Calculated properties

Crystal & Symmetry & Theory & Result \\
\hline
La2ZnSb4 & P-4m2 & PET-MAD-S 1.6 (machine-learned potential) & volume of the unit cell 201.4 Å³; number of atoms in the cell 7; volume per atom 28.77 Å³ \\
monoclinic C6Mo3Ta2Zr & P2/m & PBEsol & unit cell volume 129.9 Å³; number of formula units Z 1 \\
tetragonal AlGaSb2 & P-4m2 & LDA & unit-cell volume 112.4 Å³; number of formula units Z 1 \\
trigonal Ge2Sb2Se5 & P-3m1 & r2SCAN+rVV10 & unit cell volume 223.9 Å³; number of atoms in the cell 9 \\
BaSrCaTcO6 & I-4 & SevenNet-0 (machine-learned potential) & unit-cell volume (20 atoms) 294.1 Å³ \\
orthorhombic AsCuNa2 & Cmcm & r2SCAN & unit cell volume (16 atoms) 331.2 Å³; volume per atom 20.70 Å³ \\
rhombohedral F6NaRu & R-3 & BLYP & unit cell volume (hexagonal axes) 346.2 Å³; number of formula units Z 3 \\
Ca3Mg2Cu2As4 & P-3m1 & r2SCAN & unit cell volume 234.1 Å³; number of atoms in the cell 11 \\
tetragonal PbSn & P4/mmm & r2SCAN+rVV10 & unit cell volume 57.58 Å³; number of atoms in the cell 2 \\
monoclinic aluminum antimonate & C2/m & MACE-MPA-0+D3(BJ) (machine-learned potential) & unit cell volume (Z = 4) 286.6 Å³ \\
orthorhombic Hg4SSeTe2 & Amm2 & r2SCAN & unit cell volume 504.3 Å³; number of formula units Z 2 \\
orthorhombic MnMoV2 & Immm & PET-OMat-S (machine-learned potential) & volume of the unit cell (Z = 2) 106.0 Å³ \\
tetragonal BCoHfRu2 & P4/mmm & r2SCAN & unit-cell volume 65.10 Å³; number of formula units Z 1 \\
triclinic As2GaIn4P3 & P1 & PBE+D3(BJ) & unit cell volume 257.7 Å³; number of formula units Z 1; volume per atom 25.77 Å³ \\
triclinic Cu3S3V & P-1 & r2SCAN+rVV10 & cell volume 221.1 Å³; number of atoms in the cell 14 \\
orthorhombic NbRu3Sc2 & Cmmm & r2SCAN & cell volume V 193.3 Å³; number of formula units Z 2 \\